Task: estimate the PET-OMat-S (machine-learned potential) result for As2GaIn (#123).
Answer: conventional cell volume 87.23 Å³, number of atoms in the cell 4 and volume per atom 21.81 Å³

Task: estimate the DFT-HSE06 result for Al5As4Ga2InSb4 (#1).
Answer: conventional cell volume 436.7 Å³ and number of atoms in the cell 16

Q: What does DFT-HSE06 give for CuPdSc2 (#225)?
A: The conventional cell volume is 283.3 Å³ and the number of formula units Z is 4.

Q: What does DFT-r2SCAN give for MgCdSe2 (P3m1)?
A: The conventional cell volume (4 atoms) is 110.2 Å³.

Q: What does r2SCAN+rVV10 give for Th2Sb3Se (P4mm)?
A: The conventional cell volume is 169.0 Å³, the number of atoms in the cell is 6 and the volume per atom is 28.16 Å³.

Q: What does DFT-PBEsol give for CdF4Pb (#123)?
A: The conventional cell volume (6 atoms) is 88.97 Å³.

Q: What does DFT-r2SCAN give for PbTcO3 (R-3c)?
A: The conventional cell volume (hexagonal axes, 30 atoms) is 378.6 Å³.

Q: What does DFT (LDA) give for Cd4SSe2Te (P-4m2)?
A: The conventional cell volume is 222.0 Å³ and the number of formula units Z is 1.

Task: estimate the r2SCAN+rVV10 result for Sr5P2O2 (Ima2).
Answer: conventional cell volume (Z = 4) 924.5 Å³ and volume per atom 25.68 Å³

Task: estimate the DFT-r2SCAN result for Sc5HfAg4 (P4/mmm).
Answer: conventional cell volume 205.7 Å³ and number of formula units Z 1

Q: What does DFT-PBEsol give for ZnSe (zinc(II) selenide) (#36)?
A: The conventional cell volume (Z = 4) is 179.4 Å³ and the volume per atom is 22.42 Å³.

Q: What does DFT-r2SCAN give for Se8Ti5 (#12)?
A: The conventional cell volume (Z = 2) is 545.2 Å³.

Q: What does DFT-r2SCAN give for BaAgCuSiSe4 (I-4)?
A: The conventional cell volume (16 atoms) is 400.6 Å³ and the volume per atom is 25.04 Å³.

Q: What does DFT-r2SCAN give for Al2NbRh3 (#123)?
A: The conventional cell volume is 84.06 Å³ and the number of atoms in the cell is 6.

Q: What does DFT-PBEsol give for Hf2N4WZr (#164)?
A: The conventional cell volume is 90.83 Å³ and the number of atoms in the cell is 8.

Q: What does PET-OMAD-S (machine-learned potential) give for GaIn3P4 (#215)?
A: The conventional cell volume is 192.1 Å³ and the number of formula units Z is 1.